Computed values

| Compound | Symmetry | Case | Functional | Remark | Result | measured |
|---|---|---|---|---|---|---|
| YHfPd2 | P4/mmm | - | DFT-r2SCAN | - | computed band gap 0.00 eV | - |
| Sr3ZnBi | C2/m | - | r2SCAN+rVV10 | - | plasma frequency 1.72 eV; rms Fermi velocity 3.78 ×10⁵ m/s; resistivity times mean free path 71.1 ×10⁻¹⁶ Ω m²; lowest plasma frequency 0.44 eV; highest plasma frequency 2.63 eV; resistivity times mean free path along best axis 34.4 ×10⁻¹⁶ Ω m² | - |
| Ca2Rh4ZnSn3 | P-4m2 | - | DFT-r2SCAN | - | states at the Fermi level per eV per atom of its element (Ca 3d) 0.30; states at the Fermi level per eV per atom of its element (Rh 4d) 0.42; states at the Fermi level per eV per atom of its element (Zn 3d) 0.011; states at the Fermi level per eV per atom of its element (Sn 5s) 0.061; states at the Fermi level per eV per atom of its element (Sn 5p) 0.41 | - |
| orthorhombic PbBr2(001)/rhombohedral RbLaO2(10-14) | - | - | r2SCAN+rVV10 | - | work of separation 0.63 J/m²; shortest distance across 2.22 Å; interface dipole 1.95 eV | - |
| Sn2O3 | C2/m | electrons | r2SCAN + spin-orbit coupling | - | highest power factor over relaxation time (300 K) 7.6 ×10¹⁰ W/(m K² s); highest power factor over relaxation time (600 K) 22 ×10¹⁰ W/(m K² s); highest power factor over relaxation time (900 K) 39 ×10¹⁰ W/(m K² s) | - |
| MgCd(NO2)4·2H2O | C2/c | - | r2SCAN + spin-orbit coupling | - | valence spin splitting 0.00 meV; valence spin splitting coefficient α 0.00 eV Å; conduction spin splitting 0.00 meV; conduction spin splitting coefficient α 0.00 eV Å | - |
| NaCrGe2O6 | C2/c | - | r2SCAN+U | without LO-TO splitting | highest zone-center phonon frequency 926 cm-1 | - |
| LiAu5 | Cmmm | - | DFT-r2SCAN | - | mean Bader charge (Li) 0.88 e; mean Bader charge (Au) -0.18 e | - |
| Cs2Se4S | P-1 | - | r2SCAN+rVV10 | - | energy above hull 30 meV/atom; cohesive energy 2.93 eV/atom; density 4.32 g/cm³ | - |
| In4AlP4Sb | Imm2 | - | DFT-r2SCAN | - | median energy of the optical transitions 4.269 eV | - |
| CsNbO(SO4)2 | Pnma | - | DFT-r2SCAN | - | energy above hull 0.0 meV/atom; cohesive energy 4.94 eV/atom; density 3.47 g/cm³ | - |
| NbPd2Cu | I4/mmm | - | DFT-r2SCAN | - | states at the Fermi level 0.51 per eV per atom | - |
| In | I4/mmm | +1.5% biaxial strain in the (100) plane | r2SCAN+SOC | doubtful | energy relative to the unstrained cell 2.930 meV/atom | - |
| YCuPdIn | F-43m | - | LAK | doubtful: it includes the strain energy of another functional's geometry | formation energy -0.52 eV/atom | - |
| La2RhTl8 | P4/mmm | - | DFT-r2SCAN | - | electrons per atom (filled shells, Tl 6s) 1.4; band centre from the Fermi level (filled shells, Tl 6s) -6.34 eV; electrons per atom (filled shells, Tl 6p) 1.7; band centre from the Fermi level (filled shells, Tl 6p) -2.66 eV | - |
| Ba2V3O9 | P2_1 | - | r2SCAN+rVV10 | - | largest spin moment on one atom 0.767 μB | - |
| Be2Cd2ZnTe5 | R3m | - | PET-OMat-S+D3(BJ) (machine-learned potential) | - | volume 27.9 Å³/atom | - |
| C18H14O | P2_1 | - | r2SCAN+rVV10 | - | electron mass (along b) 3.0 m_e; electron mass (at 9° from a) 4.1 m_e; electron mass (at 9° from the normal to the ab plane) 29 m_e | - |
| mullite-type Bi2Al4O9 | - | silicon substituting for aluminum, 4h site at (0.15, 0.66, 0.5), under the most favorable growth conditions for the defect | r2SCAN with HSE06 band edges | further charges may be stable | formation energy with Fermi level at valence band top (charge +1) -2.27 eV; formation energy with Fermi level at valence band top (charge 0) 1.21 eV; formation energy with Fermi level at valence band top (charge -1) 5.63 eV | - |
| GdScO3 | Pnma | - | HSEsol | - | static dielectric constant 23.7 | static permittivity = 21 (orthorhombic perovskite, single crystal, 298 K) |
| BaMg2O3 | Immm | electrons | HSE06 + spin-orbit coupling | - | Seebeck coefficient at 600 K (doping 1e+18 per cm³) -522 μV/K; Seebeck coefficient at 600 K (doping 1e+19 per cm³) -326 μV/K; Seebeck coefficient at 600 K (doping 1e+20 per cm³) -153 μV/K; Seebeck coefficient at 600 K (doping 1e+21 per cm³) -52 μV/K | - |
| La3Au3Bi4 | I-43d | at 0.5 GPa | DFT-HSE06 | - | computed band gap 0.77 eV | - |
| TlBi2NpO8 | C2/m | - | DFT-r2SCAN | - | formation energy -1.65 eV/atom | - |
| Cu2HgSnS4 | Pmn2_1 | - | r2SCAN + spin-orbit coupling | The undoped crystal's own electrons and holes change the coefficient by 10 μV/K or more up to 10¹⁹ per cm³ at 300 K, up to 10²⁰ at 600 K and up to 10²⁰ at 900 K, and the second set's often at heavier doping and lower temperature too. Those values, of which some even have their sign reversed, hang on the gap, and on giving electrons and holes the same relaxation time. r2SCAN usually makes a gap too narrow. HSE06 gives these bands a gap of 0.74 eV | undoped Seebeck coefficient (300 K) -83 μV/K; undoped Seebeck coefficient (600 K) -78 μV/K; undoped Seebeck coefficient (900 K) -73 μV/K | - |